Computed values

## InPdNi3Gd (space group R3m, #160)
SevenNet-0 (machine-learned potential) results
volume of the unit cell (hexagonal axes, 18 atoms): 281.8 Å³

## RhNb (space group Pmma, #51)
PBEsol results
volume of the unit cell: 61.52 Å³
number of atoms in the cell: 4

## CsAgF2 (space group P4/mmm)
LDA results
volume of the unit cell: 77.46 Å³
number of formula units Z: 1

## In6GaAs6Sb (space group R3m)
BEEF-vdW results
volume of the unit cell (hexagonal axes, 42 atoms): 1277 Å³
volume per atom: 30.40 Å³

## thiourea (CH4N2S) (space group Pnma)
HSE06+D3 results
volume of the unit cell: 346.1 Å³
number of atoms in the cell: 32

## Co3Pd (space group Cmmm, #65)
PBEsol results
volume of the unit cell (Z = 2): 92.75 Å³

## CrVO3(OH) (space group Pm)
r2SCAN+U+rVV10 results
volume of the unit cell: 61.67 Å³
number of formula units Z: 1

## ZrAgSn (space group I4mm)
r²SCAN results
volume of the unit cell: 126.4 Å³
number of atoms in the cell: 6

## GeV2S4Se2 (space group P-3m1, #164)
rVV10 results
volume of the unit cell (9 atoms): 178.2 Å³

## PbSnSi4Ge6 (space group C222, #21)
LDA results
volume of the unit cell (24 atoms): 566.5 Å³

## IrFeMn4 (space group P4mm, #99)
r²SCAN results
volume of the unit cell (6 atoms): 83.88 Å³

## Fe4ZrP2 (space group P4_2/mnm, #136)
r²SCAN results
volume of the unit cell: 179.8 Å³
number of atoms in the cell: 14
volume per atom: 12.84 Å³

## LiSc5P4S2 (space group R-3m)
r²SCAN results
volume of the unit cell (hexagonal axes, 36 atoms): 672.5 Å³

## CsRbH2 (space group R-3m)
r2SCAN+D3(BJ) results
volume of the unit cell (hexagonal axes): 346.4 Å³
number of formula units Z: 3

## rock-salt NaBr
PBEsol results
volume of the unit cell: 208.6 Å³
number of formula units Z: 4
volume per atom: 26.07 Å³

## Mn2BaO3 (space group Immm, #71)
r2SCAN+U results
volume of the unit cell: 170.4 Å³
number of atoms in the cell: 12

## Zr2CaSrO6 (space group Fm-3m, #225)
SCAN results
volume of the unit cell: 562.2 Å³
number of atoms in the cell: 40

## YPS (space group Pnma)
r²SCAN results
volume of the unit cell: 236.3 Å³
number of atoms in the cell: 12

## La2AlGaO6 (space group P4/mmm)
PBEsol results
volume of the unit cell: 111.6 Å³
number of formula units Z: 1

## Zr9C (space group C2/m, #12)
r²SCAN results
volume of the unit cell (80 atoms): 1715 Å³

## Ni4AlSb (space group F-43m, #216)
PET-OMat-S (machine-learned potential) results
volume of the unit cell: 317.2 Å³
number of formula units Z: 4

## In2Ga2Se3Te (space group Cm)
SCAN+rVV10 results
volume of the unit cell: 452.8 Å³
number of atoms in the cell: 16
volume per atom: 28.30 Å³

## Cd3Zn2Mg3S8 (space group Pm, #6)
PET-OMAD-S+D3(BJ) (machine-learned potential) results
volume of the unit cell (16 atoms): 348.8 Å³

## GaLi3 (space group Fm-3m, #225)
LDA results
volume of the unit cell (16 atoms): 233.5 Å³

## RhSc2Si3 (space group P6_3/mmc, #194)
r²SCAN results
volume of the unit cell (Z = 4): 402.0 Å³

## AuIrCa2 (space group P4/mmm, #123)
r²SCAN results
volume of the unit cell (Z = 1): 85.60 Å³

## AuCsSb (space group P6_3/mmc, #194)
r²SCAN results
volume of the unit cell: 222.8 Å³
number of formula units Z: 2

## Ca11As4Se5 (space group P-1)
r²SCAN results
volume of the unit cell: 594.8 Å³
number of atoms in the cell: 20
volume per atom: 29.74 Å³

## CuY2O2 (space group I4/mmm, #139)
r2SCAN+D3(BJ) results
volume of the unit cell: 173.9 Å³
number of atoms in the cell: 10
volume per atom: 17.39 Å³

## SbPO2F4 (space group P-1, #2)
r2SCAN+D4 results
volume of the unit cell (16 atoms): 242.9 Å³

## Be2SrPAs (space group I4mm, #107)
SevenNet-0 (machine-learned potential) results
volume of the unit cell (10 atoms): 175.2 Å³
volume per atom: 17.52 Å³

## GaMnTaC (space group P-6m2, #187)
PBEsol results
volume of the unit cell (8 atoms): 99.56 Å³
volume per atom: 12.45 Å³